First-principles data

We ran r2SCAN on Zr11Fe4Zn9 (Cmmm) and found that its energy above hull (E_hull) is 62 meV per atom, its E_coh is 4.17 eV per atom, its total density of states (TDOS) at EF is 0.50 per eV per atom, its γ_band is 28.1 mJ/(mol K²) and its ρ_calc is 7.13 g/cm³. When La3IrTe2 (Fddd) is calculated with r²SCAN+rVV10, the energy above hull (E_hull) is 2 meV per atom, the E_coh is 5.71 eV per atom, the total density of states (TDOS) at EF is 0.59 per eV per atom, the γ_band is 8.40 mJ/(mol K²), the ρ_calc is 7.55 g/cm³ and the formation energy with SOC is -1.486 eV per atom.